Crystal	Space group	Case	Theory	Remark	Formation energy (E_F = E_g/2) [eV]
orthorhombic BeMgO₂	Pna2₁, No. 33	Cl dopant on an O site, site 4a at 0.11 0.15 0.43, in the growth that favours it most	r2SCAN with HSE06 band edges	-	0.34
tetragonal In₂CdGeAs₄	I4̄2m, No. 121	H interstitial, in the growth that favours it most	r2SCAN+rVV10 with HSE06 band edges	-	1.27
monoclinic Hf₃O₃N₂	Cm, No. 8	native Hf interstitial, in the growth that favours it most	r2SCAN with HSE06 band edges	-	1.20
monoclinic Mo₃Bi₁₀O₂₄	C2, No. 5	native O interstitial, in the growth that favours it most	r2SCAN with HSE06 band edges	further charges may be stable	0.63
triclinic K₂ZnSbS₄H	P1̄, No. 2	Cl dopant on a S site, site 2i at 0.01 0.8 0.29, in equilibrium with the phases into which the crystal would decompose	r2SCAN with HSE06 band edges	-	1.68
chalcopyrite SnMgSb₂	-	antisite Sb on the Sn sublattice, in the growth that favours it most	r2SCAN+rVV10 with HSE06 band edges	-	0.81
olivine-type magnesium thioaluminate	-	Eu dopant on a Mg site, in the growth that favours it most	r2SCAN with HSE06 band edges	-	1.09
LaAsO4	I41/a	Zr on La's site, in the growth that favours it most	r2SCAN with HSE06 band edges	further charges may be stable	1.25
cubic ordered Hg₀.₂₅Cd₀.₇₅Se	P4̄3m, No. 215	Cd vacancy, in the growth that favours it most	r2SCAN+rVV10 with HSE06 band edges	further charges may be stable	1.77
Na2Ca3Si6O16	P-1	Ca on Na's site, site 2i at 0.1 0.37 0.02, in the growth that favours it most	r2SCAN with HSE06 band edges	-	-0.80
zinc-blende Ge₀.₅Si₀.₅	F4̄3m, No. 216	N interstitial, in the growth that favours it most	r2SCAN with HSE06 band edges	-	3.71
orthorhombic AlMgYSe₄	Imma, No. 74	Ca dopant on an Y site, in the growth that favours it most	r2SCAN+rVV10 with HSE06 band edges	further charges may be stable	0.92